Computed values

Calculations on RbY3Hf2O9 [P21/m] with r2SCAN+rVV10 (remark: with most of the surface rearranged) yield an area-weighted mean surface energy from the Wulff construction of 0.89 J m⁻², an area fraction of the dominant facet family in the Wulff shape of 50 %, an equilibrium crystal shape (ECS) flatness of 1.34, an elongation ratio of the Wulff shape of 1.43, a particle sphericity from the Wulff construction of 0.80 and a ΔEf (5 nm particle) of -3.535 eV per atom.
With r2SCAN+rVV10, we obtain for cubic GaMn4S4Se4 [F-43m] an area-weighted mean surface energy from the Wulff construction of 0.28 J m⁻², an area fraction of the dominant facet family in the Wulff shape of 100 %, an equilibrium crystal shape (ECS) flatness of 1, an elongation ratio of the Wulff shape of 1, a particle sphericity from the Wulff construction of 0.81 and a ΔEf (5 nm particle) of -0.720 eV per atom.
With PBEsol, we obtain for B2 CuPd an area-weighted mean surface energy from the Wulff construction of 1.831 J m⁻², an equilibrium crystal shape (ECS) flatness of 1, an elongation ratio of the Wulff shape of 1, a particle sphericity from the Wulff construction of 0.95 and a ΔEf (5 nm particle) of 0.079 eV per atom.
With r2SCAN+rVV10, we obtain for trigonal HgP2Sn2Yb [P-3m1] (face: (0 0 1)) an area-weighted mean surface energy from the Wulff construction of 0.43 J m⁻², an elongation ratio of the Wulff shape of 1 and a {0001} Wulff area fraction of 28 %.
Calculations on tetragonal Fe2Ir [I4/mmm] with r2SCAN yield an area-weighted mean surface energy from the Wulff construction of 2.60 J m⁻², an equilibrium crystal shape (ECS) flatness of 1, an elongation ratio of the Wulff shape of 1, a particle sphericity from the Wulff construction of 0.96 and a ΔEf (5 nm particle) of 0.097 eV per atom.
Calculations on tetragonal GaGe3 [I-42d] (face: (0 0 1)) with r2SCAN+rVV10 (remark: with most of the surface rearranged) yield an area-weighted mean surface energy from the Wulff construction of 0.84 J m⁻², an area fraction of the dominant facet family in the Wulff shape of 52 %, an equilibrium crystal shape (ECS) flatness of 1.07, an elongation ratio of the Wulff shape of 1, a particle sphericity from the Wulff construction of 0.94 and a ΔEf (5 nm particle) of 0.242 eV per atom.